Formula & Symmetry & Theory & Remark & Result \\
\hline
Na2ZnSnO4 & P2/m & r2SCAN+rVV10 & - & total magnetic moment per formula unit 0.00 μB \\
MnFeCo2 & P4/mmm & DFT (r2SCAN) & - & total spin moment per formula unit 9.07 μB \\
RaRh & P63/mmc & DFT (r2SCAN) & - & total spin moment per formula unit 0.00 μB \\
Mo2FeCsO8 & P-3m1 & DFT (r2SCAN) & other calculations of this phase find no net moment & magnetic moment per formula unit 5.00 μB \\
RuLaBa2O6 & P-1 & DFT (r2SCAN) & another spin order may be lower & magnetic moment 3.0 μB per formula unit \\
HfWV2O8 & Cmm2 & DFT-PBEsol & another spin order may be lower & net magnetic moment 3.98 μB per formula unit \\
WCo & Pm-3m & DFT (LDA) & not the ground state & net moment 0.00 μB/formula unit \\
RbGa$_3$O$_5$ & Pna2$_1$ & DFT (r2SCAN) & - & net moment 0.00 μB/formula unit \\
MnFe2Pt3 & P2/m & DFT-PBE & another spin order may be lower & net magnetic moment 10.65 μB per formula unit \\
Ag$_4$Hg$_4$V$_3$O$_{12}$(AsO$_4$) & Cmc2$_1$ & DFT (r2SCAN) & - & net magnetic moment 0.00 μB per formula unit \\
RbNa$_2$PuI$_6$ & R3 & r2SCAN+U & - & total magnetic moment 5.0 μB/formula unit \\
CsCuMoS$_4$ & I-4 & r2SCAN+rVV10 & - & net magnetic moment 0.00 μB per formula unit \\